Simulation summary

Calculations on Ni1 O6 Ta2 (No. 65) with MACE-MPA-0 (machine-learned potential) (remark: not the ground state) yield a lowest ω_opt(Γ) (< 0 if imaginary) of 28.16 cm-1. Calculations on antiperovskite La3AlC with DFT (r2SCAN) yield a reflectivity (450 nm) of 47 %, a reflectivity (550 nm) of 50 %, a reflectivity (633 nm) of 57 % and a reflectivity (650 nm) of 58 %. With DFT (r2SCAN), we obtain for LaY2Co4Ga2 (C2/m) a ΔEf of -0.30 eV atom⁻¹. With r2SCAN+rVV10, we obtain for Ba2ScInTe5 (Cmc21) a hull distance of 5 meV atom⁻¹, a cohesive energy of the solid of 4.13 eV atom⁻¹, a density ρ of 5.63 g cm⁻³ and a SOC-corrected formation energy of -1.479 eV atom⁻¹. With DFT (r2SCAN), we obtain for HfPd6Bi (P4/mmm) a main component Vzz of the EFG tensor at Hf of 1.14 ×10²¹ V/m², an EFG asymmetry (Hf) of 0.00, a Hf quadrupolar coupling magnitude of 93.2 MHz, a max. NQR freq. (Hf) of 20.0 MHz, a main component Vzz of the EFG tensor at Bi of 11.7 ×10²¹ V/m² and an EFG asymmetry (Bi) of 0.00. With r2SCAN+rVV10, we obtain for Fm-3m Ag(100) on Pmmn Cu3Sn(001) a work of separation of 1.82 J m⁻², a shortest nearest-neighbor distance across the interface of 2.55 Å and an interfacial contact potential of -0.305 eV. As measured, Zn3(PO4)2 (C2/c) has a density of 3.83 g/cm³ (monoclinic). With hybrid DFT (HSE06), we obtain for α-Zn3(PO4)2 a theoretical minimum vertical gap between the valence and conduction bands of 5.52 eV, a density ρ of 3.69 g cm⁻³ and a decomposition energy ΔEd (compound minus competing phases) of -41 meV atom⁻¹. Calculations on Nb8Ni (I4/mmm) with DFT (r2SCAN) yield a D(E) averaged from about 0.4 eV below to about 0.4 eV above EF of 0.971 states/eV per atom. With DFT (r2SCAN), we obtain for antiperovskite Sr3SnO (Pm-3m) a volume per atom of 27.4 Å³ per atom. Calculations on Gd2O2IBr (P4mm) with r2SCAN+rVV10 yield a molecular-field ordering temperature of 12 K, a Curie-Weiss temperature θCW of -27 K and a bandwidth of spin-wave excitations of 0.91 meV. Calculations on Te4 V1 (No. 124) with r2SCAN+rVV10 yield a shear modulus of 21.5 GPa, a Young's modulus of 53.7 GPa, a Poisson's coefficient ν of 0.25, a density ρ of 6.35 g cm⁻³, a bulk modulus −V(∂P/∂V) of 35.6 GPa and a universal anisotropy index A^U of 2.5. With WC, we obtain for ZnHfSb (P4/nmm) a D(E) averaged from about 0.2 eV below to about 0.2 eV above EF of 0.388 states/eV per atom. Calculations on Sm3InO (Pm-3m) with DFT-PBEsol yield a D(E) averaged from about 0.2 eV below to about 0.2 eV above EF of 4.728 states/eV per atom, an electron spin polarization in an energy window around EF of 83.51 % and a largest local magnetic moment (spin contribution) of 5.507 μ_B. With DFT (r2SCAN), we obtain for B1 Gd2 Si1 (No. 38) a ΔEf of -0.56 eV atom⁻¹. With DFT (r2SCAN), we obtain for Au1 Pt1 Sc2 (No. 123) a ρ × λ (worst axis) of 8.83 ×10⁻¹⁶ Ω m². Calculations on a vacant Al site adjacent to a vacant O site (Va_Al–Va_O) in θ-Al2O3 with hybrid DFT (HSE06) (remark: v_Al(-3) may not be converged) yield an Eb (energy released on pairing) for (Va_Al–Va_O)^- from Va_Al^3- + Va_O^2+ of 4.57 eV, an Eb (energy released on pairing) for (Va_Al–Va_O)^2- from Va_Al^3- + Va_O^+ of 2.89 eV and an Eb (energy released on pairing) for (Va_Al–Va_O)^3- from Va_Al^3- + Va_O^0 of 0.26 eV. With DFT (r2SCAN), we obtain for Ba1 In2 Sr2 (No. 127) a daylight transmittance of a 10 nm film of 47 %, a hyperbolic window width of 0.00 eV and a ⟨ε2^inter⟩ (800–2500 nm) of 27. With MACE-MPA-0 (machine-learned potential), we obtain for As3 Ga1 In3 P1 (No. 160) a lowest ω_opt(Γ) (< 0 if imaginary) of 37.70 cm-1. With DFT (r2SCAN), we obtain for Al6 La2 Zn3 (No. 189) an interband contribution to ε2 at 0.5 eV of 21, an interband contribution to ε2 at 0.75 eV of 20, an interband contribution to ε2 at 1 eV of 20, an interband contribution to ε2 at 1.25 eV of 28, an interband contribution to ε2 at 1.5 eV of 35 and an interband contribution to ε2 at 2 eV of 42. Calculations on Cu4 Ge1 La2 Sn3 (No. 115) with DFT (r2SCAN) yield a hyperbolic window width of 0.00 eV and a ⟨ε2^inter⟩ (800–2500 nm) of 29. Calculations on Hf1 In3 Nb2 Ti6 (No. 65) ((001) biaxial strain, ε = -1.2%) with hybrid DFT (HSE06) yield a volume per atom of 18.5 Å³ per atom. With DFT (r2SCAN), we obtain for Y2Ni3Ga4Al (P-4m2) a mean Bader charge on yttrium atoms of 1.72 e, a mean Bader charge on nickel atoms of -0.80 e, a mean Bader charge on gallium atoms of -0.60 e and a mean Bader charge on aluminum atoms of 1.35 e. Calculations on Au2 Ga1 In1 S4 (No. 82) with DFT (r2SCAN) yield a ΔEf of -0.42 eV atom⁻¹. Experiment gives Ca1 I3 K1 (Cmcm) a density of 3.81 g/cm³. Calculations on Ca1 I3 K1 (No. 63) with r2SCAN+rVV10 yield a hull distance of 0.0 meV atom⁻¹, a cohesive energy of the solid of 3.30 eV atom⁻¹, a density ρ of 3.88 g cm⁻³ and a SOC-corrected formation energy of -1.781 eV atom⁻¹. With DFT (r2SCAN), we obtain for Mg1 Mn1 Rh2 (No. 123) a bulk elastic modulus of 148 GPa. With Tersoff (force field), we obtain for Ge1 Si1 (No. 187) ((10-10) biaxial strain, ε = -1.5%) a volume per atom of 20.8 Å³ per atom. Calculations on In1 Mg1 Pd1 Sc1 (No. 216) with DFT (r2SCAN) yield a reflectivity (450 nm) of 35 %, a reflectivity (550 nm) of 47 %, a reflectivity (633 nm) of 58 % and a reflectivity (650 nm) of 59 %. Calculations on a vacant S site (Va_S) in Ga4 S1 Se3 (No. 186) with r2SCAN+rVV10 with HSE06 band edges yield a 300 K emission peak width (FWHM) for capture of a VBM hole by the -1 charge state of 0.37 eV. With r2SCAN with HSE06 band edges, we obtain for a Sb substitutional on Sn (Sb_Sn) in Fe1 Pt1 Sn2 Ta2 (No. 122) (in the growth environment that most promotes this defect) (remark: further charges may be stable) a defect formation energy with EF halfway between the VBM and CBM of 0.31 eV. With DFT (r2SCAN), we obtain for N1 Pt1 Ta1 Ti2 (No. 123) a Curie temperature (Tc) of 93 K, a molecular-field ordering temperature of 115 K, a Curie-Weiss temperature θCW of 115 K and a bandwidth of spin-wave excitations of 228 meV. With r2SCAN+rVV10, we obtain for Gd1 Sb1 Zr1 (No. 139) a magnetic moment at the Gd site of 7.30 μ_B, a magnetic moment at the Zr site of 0.06 μ_B and a magnetic moment at the Sb site of -0.06 μ_B. With DFT (LDA), we obtain for Sn2SSe2Te (P3m1) (remark: doubtful: it relaxed to a cell whose proportions differ from the given one's by over 8%) a D(E) averaged from about 0.2 eV below to about 0.2 eV above EF of 0.304 states/eV per atom.